Simulation summary

According to r2SCAN meta-GGA, Sc₃MgO (Cmcm, #63) has a resistivity times mean free path along worst axis of 57.4 ×10⁻¹⁶ Ω m².
According to Boltzmann equation in r2SCAN+rVV10, with Ti's mass set to 178.5, ordered Hf₀.₅Ti₀.₅S₃ (Pm, #6) (temperature: 300, mass of: Ti, mass: 178.5) has a share of the lattice thermal conductivity that is tunnelling between modes at 300 K by the Boltzmann equation in r2SCAN, with one element's mass changed of 2.41 %, a share of the heat-carrying phonons' scattering that is by four-phonon collisions at 300 K by the Boltzmann equation in r2SCAN, with one element's mass changed of 11.4 %, a free path beyond which half of the heat is carried at 300 K by the Boltzmann equation in r2SCAN, with one element's mass changed of 38.2 nm, a lattice thermal conductivity along a at 300 K by the Boltzmann equation in r2SCAN, with one element's mass changed of 5.95 W/(m K), a lattice thermal conductivity along b at 300 K by the Boltzmann equation in r2SCAN, with one element's mass changed of 11.38 W/(m K) and a lattice thermal conductivity along c at 300 K by the Boltzmann equation in r2SCAN, with one element's mass changed of 1.06 W/(m K).
At the r2SCAN with HSE06's shift level, aluminum magnesium silicon oxide glass (Al₀.₅Mg₀.₂₉Si₀.₂₁O₁.₄₆) (remark: a learned potential made the glass) shows a calculated Tauc gap of 5.516 eV and a refractive index at 633 nm of 1.627.
According to r2SCAN and r2SCAN+rVV10, Ag₂PtF₆ (R-3, #148) has a static permittivity of 6.1.
In the lab, TeI4 (I41/amd) shows a = 16.12, c = 11.2 Å (tetragonal, X-ray diffraction). At the r2SCAN0 level, epsilon-TeI₄ shows a lattice constant a of 17.483 Å and a lattice constant c of 12.009 Å.
At the r2SCAN meta-GGA level, MgZnO2 (P3m1) shows a strongest Raman line of 652 cm-1, a strongest Raman line percent of area of 40, a strongest Raman line efficiency of 20 ×10⁻⁹ per cm per sr, a total Raman efficiency of 51 ×10⁻⁹ per cm per sr and a mean electronic permittivity of 3.67.
According to r2SCAN+rVV10 with HSE06 band edges, Pm-3m CsCl(110) on Pbcn MgTe2O5(110) has a valence offset (film less substrate) of -1.75 eV and a conduction offset (film less substrate) of 1.57 eV.
According to the Bethe-Salpeter equation (on r2SCAN's bands), Pr₂OS₂ (P2₁/c, #14) has a binding energy of the lowest singlet exciton by the Bethe-Salpeter equation of 0.377 eV, a height of the lowest singlet exciton above the lowest triplet of 35.5 meV, a best-polarised oscillator strength of the first bright exciton of 0.7 per nm³, a total oscillator strength of the first bright exciton of 0.241 per nm³, a separation of the lowest singlet from the first that isn't dark of 0.000 meV and a height of the first bright exciton above the lowest singlet of 0.000 meV.
At the r2SCAN+U level, CaMn(SeO₄)₂ (R-3, #148) shows an other spins edge below the valence band top of 1.48 eV and an other spins edge above the conduction band bottom of 0.24 eV.
At the r2SCAN shifted to the HSE06 gap level, DyCuW2O8 (P-1) shows a refractive index at long wavelengths of 2.23, an electronic permittivity of 4.99, a refractive index at 589 nm of 2.38, a birefringence at long wavelengths of 0.299, a birefringence at 589 nm of 0.432 and an onset of direct absorption at 1 per μm of 2.58 eV.
According to r2SCAN meta-GGA, Co3NiP4 (Pm) has a volume of 11.5 Å³ per atom.
At the r2SCAN meta-GGA level, AcRh₂Si (Cmcm, #63) shows a plasma frequency of 3.23 eV, a rms Fermi velocity of 4.30 ×10⁵ m/s, a resistivity times mean free path of 21.2 ×10⁻¹⁶ Ω m², a lowest plasma frequency of 2.48 eV, a highest plasma frequency of 3.73 eV and a resistivity times mean free path along best axis of 16.6 ×10⁻¹⁶ Ω m².